Computed values

## Sc6MgPd5 (Immm)
r2SCAN results
energy above hull (E_hull): 23 meV atom⁻¹
cohesive energy E_c: 4.62 eV/atom
electronic DOS g(E_F): 0.68 per eV per atom
bare Sommerfeld coefficient: 19.3 mJ/(mol K²)
crystal density: 6.19 g/cm3

## Al3P2As (Pmn21)
PBEsol results
lowest optical phonon frequency at Γ (imaginary shown as negative): 78.10 cm-1
orientation-averaged linear thermal expansion coefficient α_L(300 K): 2.908 10⁻⁶/K
mean Gruneisen parameter ⟨γ⟩ (300 K): 0.432
constant-pressure heat capacity at 300 K: 126.96 J/(mol K)
standard entropy at 298.15 K: 142.44 J/(mol K)

## Sr2ZnSi2 (C2/m)
r2SCAN results
energy above hull (E_hull): 70 meV atom⁻¹
cohesive energy E_c: 3.34 eV/atom
electronic DOS g(E_F): 0.29 per eV per atom
bare Sommerfeld coefficient: 3.40 mJ/(mol K²)
crystal density: 3.87 g/cm3

## Mo₂Te₆Zr (P-31m, trigonal)
PBEsol+DMFT results
electronic specific-heat coefficient γ: 16.200 mJ/(mol K²)

## S₃Se₅VZr₃ (P3m1, trigonal)
PBEsol+DMFT results
electronic specific-heat coefficient γ: 13.75 mJ/(mol K²)

## Fe₆Ga₆Gd (Immm, orthorhombic)
r2SCAN results
energy above hull (E_hull): 0.0 meV atom⁻¹
cohesive energy E_c: 4.04 eV/atom
electronic DOS g(E_F): 0.41 per eV per atom
bare Sommerfeld coefficient: 12.5 mJ/(mol K²)
crystal density: 8.14 g/cm3

## Se₂Ti₃ (I4/mmm, tetragonal)
r²SCAN+rVV10 results
energy above hull (E_hull): 43 meV atom⁻¹
cohesive energy E_c: 5.09 eV/atom
electronic DOS g(E_F): 0.39 per eV per atom
bare Sommerfeld coefficient: 4.55 mJ/(mol K²)
crystal density: 5.39 g/cm3

## GaNbZn₂ (P4/mmm, tetragonal), -2.25% uniaxial strain along [100]
PBEsol+DMFT results
electronic specific-heat coefficient γ: 2.260 mJ/(mol K²)

## NiSrZn₂ (Cmcm, orthorhombic)
r2SCAN results
energy above hull (E_hull): 18 meV atom⁻¹
cohesive energy E_c: 2.58 eV/atom
electronic DOS g(E_F): 0.57 per eV per atom
bare Sommerfeld coefficient: 5.36 mJ/(mol K²)
crystal density: 5.75 g/cm3

## Mg₅Sb₄Sr (P-3m1, trigonal)
PET-OMAD-S (machine-learned potential) results
lowest optical phonon frequency at Γ (imaginary shown as negative): 45.91 cm-1
orientation-averaged linear thermal expansion coefficient α_L(300 K): 19.35 10⁻⁶/K
mean Gruneisen parameter ⟨γ⟩ (300 K): 1.652
constant-pressure heat capacity at 300 K: 244.3 J/(mol K)
standard entropy at 298.15 K: 386.9 J/(mol K)

## CuO₈S₂Sr (P-1, triclinic)
r2SCAN results
heat capacity C_v at 50 K: 44 J/(mol K)
heat capacity C_v at 100 K: 98 J/(mol K)
heat capacity C_v at 200 K: 160 J/(mol K)
heat capacity C_v at 298 K: 198 J/(mol K)
heat capacity C_v at 600 K: 258 J/(mol K)
heat capacity C_v at 1000 K: 282 J/(mol K)

## Br₈In₃Rb₂ (C2/m, monoclinic)
r²SCAN+rVV10 results
energy above hull (E_hull): 60 meV atom⁻¹
cohesive energy E_c: 2.88 eV/atom
electronic DOS g(E_F): 0.18 per eV per atom
bare Sommerfeld coefficient: 5.5 mJ/(mol K²)
crystal density: 4.40 g/cm3

## C₂NOTi₄ (R-3m, rhombohedral)
r2SCAN results
energy above hull (E_hull): 22 meV atom⁻¹
cohesive energy E_c: 6.92 eV/atom
electronic DOS g(E_F): 0.42 per eV per atom
bare Sommerfeld coefficient: 7.84 mJ/(mol K²)
crystal density: 5.15 g/cm3

## La₂MnRh₄Sb₃ (P-4m2, tetragonal)
r2SCAN results
energy above hull (E_hull): 0.0 meV atom⁻¹
cohesive energy E_c: 4.95 eV/atom
electronic DOS g(E_F): 0.49 per eV per atom
bare Sommerfeld coefficient: 11.5 mJ/(mol K²)
crystal density: 8.76 g/cm3

## Nb2Co7 (C2/m)
PBEsol+DMFT results
electronic specific-heat coefficient γ: 60.966 mJ/(mol K²)

## VWRh4 (P2/m)
PBEsol+DMFT results
electronic specific-heat coefficient γ: 11.460 mJ/(mol K²)

## HfPtZn₂ (Cmcm, orthorhombic)
r2SCAN results
energy above hull (E_hull): 18 meV atom⁻¹
cohesive energy E_c: 4.42 eV/atom
electronic DOS g(E_F): 0.28 per eV per atom
bare Sommerfeld coefficient: 2.64 mJ/(mol K²)
crystal density: 12.94 g/cm3
formation enthalpy with spin-orbit coupling: -0.671 eV/atom

## ZrTe4 (P4/mcc)
r²SCAN+rVV10 results
vib. entropy (50 K): 33.5 J/(mol K)
vib. entropy (100 K): 89.0 J/(mol K)
vib. entropy (200 K): 164.5 J/(mol K)
vib. entropy (298 K): 212.0 J/(mol K)
vib. entropy (600 K): 298.0 J/(mol K)
vib. entropy (1000 K): 361.0 J/(mol K)

## CrRe₃Sc₂ (R-3m, rhombohedral)
r2SCAN results
energy above hull (E_hull): 19 meV atom⁻¹
cohesive energy E_c: 5.96 eV/atom
electronic DOS g(E_F): 0.48 per eV per atom
bare Sommerfeld coefficient: 6.78 mJ/(mol K²)
crystal density: 11.55 g/cm3
formation enthalpy with spin-orbit coupling: -0.259 eV/atom

## Ba₃N₃Si (Cmce, orthorhombic)
r²SCAN+rVV10 results
energy above hull (E_hull): 73 meV atom⁻¹
cohesive energy E_c: 4.72 eV/atom
electronic DOS g(E_F): 0.17 per eV per atom
bare Sommerfeld coefficient: 2.73 mJ/(mol K²)
crystal density: 4.47 g/cm3

## GdCuI (C2/m)
r²SCAN+rVV10 results
energy above hull (E_hull): 10 meV atom⁻¹
cohesive energy E_c: 4.15 eV/atom
electronic DOS g(E_F): 0.19 per eV per atom
bare Sommerfeld coefficient: 1.35 mJ/(mol K²)
crystal density: 6.89 g/cm3
formation enthalpy with spin-orbit coupling: -0.848 eV/atom

## Co₂Ge₄Hf₃ (C2/m, monoclinic)
PBEsol+DMFT results
electronic specific-heat coefficient γ: 15.201 mJ/(mol K²)

## MgSi₂SrZn (I-4m2, tetragonal)
r2SCAN results
energy above hull (E_hull): 25 meV atom⁻¹
cohesive energy E_c: 3.22 eV/atom
electronic DOS g(E_F): 0.18 per eV per atom
bare Sommerfeld coefficient: 2.10 mJ/(mol K²)
crystal density: 3.75 g/cm3

## LiO₃RbZn₂ (P4₂/mnm, tetragonal)
r2SCAN results
vib. entropy (50 K): 14.7 J/(mol K)
vib. entropy (100 K): 48.3 J/(mol K)
vib. entropy (200 K): 112.7 J/(mol K)
vib. entropy (298 K): 164.5 J/(mol K)
vib. entropy (600 K): 273.0 J/(mol K)
vib. entropy (1000 K): 359.1 J/(mol K)

## AlHfNY₂ (P4/mmm, tetragonal)
r2SCAN results
energy above hull (E_hull): 115 meV atom⁻¹
cohesive energy E_c: 5.54 eV/atom
electronic DOS g(E_F): 0.67 per eV per atom
bare Sommerfeld coefficient: 7.90 mJ/(mol K²)
crystal density: 6.58 g/cm3
formation enthalpy with spin-orbit coupling: -0.940 eV/atom

## Ta6V2CrCo3 (Immm)
PBEsol+DMFT results
electronic specific-heat coefficient γ: 37.06 mJ/(mol K²)

## GaIn2AlN4 (I-4)
r2SCAN results
lowest optical phonon frequency at Γ (imaginary shown as negative): 147.3 cm-1
orientation-averaged linear thermal expansion coefficient α_L(300 K): 3.531 10⁻⁶/K
mean Gruneisen parameter ⟨γ⟩ (300 K): 0.793
constant-pressure heat capacity at 300 K: 143.52 J/(mol K)
standard entropy at 298.15 K: 138.56 J/(mol K)

## Au₃V (P4/mmm, tetragonal)
r2SCAN results
energy above hull (E_hull): 0.0 meV atom⁻¹
cohesive energy E_c: 3.87 eV/atom
electronic DOS g(E_F): 0.37 per eV per atom
bare Sommerfeld coefficient: 3.52 mJ/(mol K²)
crystal density: 15.82 g/cm3
formation enthalpy with spin-orbit coupling: -0.145 eV/atom

## AgAlSeTe (Cc, monoclinic)
r²SCAN+rVV10 results
vib. entropy (50 K): 31.6 J/(mol K)
vib. entropy (100 K): 69.2 J/(mol K)
vib. entropy (200 K): 122.8 J/(mol K)
vib. entropy (298 K): 158.8 J/(mol K)
vib. entropy (600 K): 226.0 J/(mol K)
vib. entropy (1000 K): 276.4 J/(mol K)

## χ-Co₃W
PBEsol+DMFT results
electronic specific-heat coefficient γ: 18.076 mJ/(mol K²)

## PdTa₂ (Fmmm, orthorhombic)
r2SCAN results
energy above hull (E_hull): 36 meV atom⁻¹
cohesive energy E_c: 6.90 eV/atom
electronic DOS g(E_F): 0.74 per eV per atom
bare Sommerfeld coefficient: 5.22 mJ/(mol K²)
crystal density: 15.48 g/cm3
formation enthalpy with spin-orbit coupling: -0.231 eV/atom

## Cs₂Mo₃O₁₂Se (P6₃, hexagonal)
r2SCAN results
heat capacity C_v at 50 K: 88 J/(mol K)
heat capacity C_v at 100 K: 171 J/(mol K)
heat capacity C_v at 200 K: 281 J/(mol K)
heat capacity C_v at 298 K: 340 J/(mol K)
heat capacity C_v at 600 K: 410 J/(mol K)
heat capacity C_v at 1000 K: 434 J/(mol K)